| Compound | Space group | Method | Result |
|---|---|---|---|
| AcScP2O8 | P-3m1, No. 164 | DFT (r2SCAN) | zz component of the P electric-field-gradient tensor in its principal axis system -1.31 ×10²¹ V/m²; P-site field-gradient asymmetry parameter 0.00 |
| Ir3CoK4S8 | R-3m, No. 166 | DFT (r2SCAN) | zz component of the Co electric-field-gradient tensor in its principal axis system 0.57 ×10²¹ V/m²; Co-site field-gradient asymmetry parameter 0.00; absolute value of the nuclear quadrupole coupling constant of cobalt 5.81 MHz; highest-frequency Co NQR line 1.24 MHz |
| Sn4InMg8 | Pm-3m, No. 221 | DFT (r2SCAN) | zz component of the Mg electric-field-gradient tensor in its principal axis system -0.69 ×10²¹ V/m²; Mg-site field-gradient asymmetry parameter 0.00; absolute value of the nuclear quadrupole coupling constant of magnesium 3.33 MHz; highest-frequency Mg NQR line 0.999 MHz; zz component of the In electric-field-gradient tensor in its principal axis system 0.00 ×10²¹ V/m² |
| Y12Pd5In | Immm | DFT (r2SCAN) | zz component of the In electric-field-gradient tensor in its principal axis system 5.17 ×10²¹ V/m²; In-site field-gradient asymmetry parameter 0.02; absolute value of the nuclear quadrupole coupling constant of indium 96.5 MHz; highest-frequency In NQR line 16.1 MHz |